| Compound | Space group | Method | Result |
|---|---|---|---|
| fcc Cu | - | PBEsol | conventional cell volume 45.37 Å³; number of atoms in the cell 4; volume per atom 11.34 Å³ |
| HfTi₃O₈ | Immm | MACE-MPA-0+D3(BJ) (machine-learned potential) | cell volume V (48 atoms) 527.8 Å³ |